Calculated properties

Calculations on Nb2N3 (Pnma) with DFT-r2SCAN yield a magnetic moment of 0.00 μB/formula unit.
Calculations on intermetallic Li₃Zn (Fm3̄m) with DFT-PBE yield a net magnetic moment of 0.00 μB per formula unit.
Calculations on Cu₃(PO₄)F₃ (R3) with DFT-r2SCAN yield a total spin moment per formula unit of 0.00 μB.
With r2SCAN+rVV10, we obtain for Mn₄OSe₃ (P4̄m2) a magnetic moment of 0.00 μB per formula unit.
With DFT-r2SCAN, we obtain for magnesium tantalum hydride (Mg₂Ta₇H₁₁) (C2/m) a net moment m per formula unit of 0.00 μ_B.
With r2SCAN+rVV10, we obtain for potassium bismuth phosphide (K₁₈BiP₅) (P6̄m2) a net moment m per formula unit of 0.00 μ_B.
Calculations on Na2PtH6 (Fm-3m) with r2SCAN+rVV10 yield a net magnetic moment of 0.00 μB/formula unit.
With r2SCAN+D4, we obtain for lithium iridium telluride (Li₃IrTe₆) (R3̄m) a net moment per formula unit of 0.00 μB.
With r2SCAN+rVV10, we obtain for barium actinium sulfide (BaAc₂S₄) (I4̄2d) a total spin moment per formula unit of 0.00 μB.
Calculations on lutetium indium phosphide (Lu₂In₃P₅) (Cmc2₁) with r2SCAN+rVV10 yield a magnetic moment per formula unit of 0.00 μB.
Calculations on intermetallic SrBi (P6₃/mmc) with DFT-r2SCAN yield a net moment per formula unit of 0.00 μB.
With r2SCAN+rVV10, we obtain for InAsS4 (I-4) a total spin moment of 0.00 μB per formula unit.
Calculations on Zn3(BO3)2 (Pnnm) with DFT-r2SCAN yield a total magnetic moment of 0.00 μB/formula unit.
With r2SCAN+U, we obtain for actinium nickel cobalt oxide (Ac₂NiCoO₆) (P4/mmm) a net magnetic moment of 3.0 μB/formula unit.
Calculations on cesium bismuth chloride (CsBi₂Cl₈) (Cmmm) with r2SCAN+rVV10 yield a magnetic moment per formula unit of 0.00 μB.
With DFT-PBEsol, we obtain for yttrium vanadium oxide (YVO₃) (Imma) (remark: other calculations of this phase find no net moment) a net magnetic moment of 2.0 μB per formula unit.
With DFT-r2SCAN, we obtain for Mg7Cd3O10 (P4/mmm) a net magnetic moment of 0.00 μB per formula unit.
With DFT-r2SCAN, we obtain for cesium titanium iodide (Cs₂TiI₆) (Fm3̄m) a net magnetic moment of 0.00 μB per formula unit.
Calculations on Ag2ReCl6 (Fm-3m) with DFT-r2SCAN (remark: other calculations of this phase find no net moment) yield a net magnetic moment of 3.00 μB per formula unit.
With DFT-PBEsol, we obtain for In2Ga2ZnCuO8 (Pm) (remark: another spin order may be lower) a net magnetic moment of 1.01 μB/formula unit.
Calculations on Mg2GeO4 (Fd-3m) with DFT-HSE06 yield a net magnetic moment of 0.00 μB per formula unit.
With r2SCAN+rVV10, we obtain for lead oxide (Pb₃O₂) (P4/nmm) a magnetic moment of 0.00 μB per formula unit.
With r2SCAN+rVV10, we obtain for strontium lead oxide (SrPbO₂) (C2/c) a total spin moment per formula unit of 0.00 μB.
Calculations on magnesium bismuth telluride (Mg₅Bi₂Te₂) (P3̄m1) with r2SCAN+rVV10 yield a magnetic moment of 0.00 μB/formula unit.
With r2SCAN+rVV10, we obtain for YMn₂SiP (I4mm) (remark: another spin order may be lower) a total spin moment per formula unit of 4.18 μB.
Calculations on potassium iron hydride (K₂FeH₅) (C2/m) with DFT-r2SCAN yield a total magnetic moment per formula unit of 0.00 μB.
With DFT-HSE06, we obtain for Cu3AuTiS4 (P-43m) a magnetic moment of 0.00 μB per formula unit.
Calculations on intermetallic CoNi (Pm3̄m) with LDA (VWN) yield a total magnetic moment per formula unit of 2.23 μB.
With DFT-PBEsol, we obtain for intermetallic LaDyZn₂Ga₂ (P3m1) (remark: 4f moments left out) a magnetic moment of 0.00 μB/formula unit.
Calculations on NiV₂O₆·4H₂O (C2/c) with r2SCAN+U yield a total spin moment of 0.00 μB/formula unit.
Calculations on VFe2Pt6 (Fmmm) with DFT-PBEsol (remark: doubtful) yield a net moment of 5.35 μB/formula unit.
Calculations on Zr(SO₄)(SeO₃) (P3) with DFT-PBEsol yield a net magnetic moment of 0.00 μB per formula unit.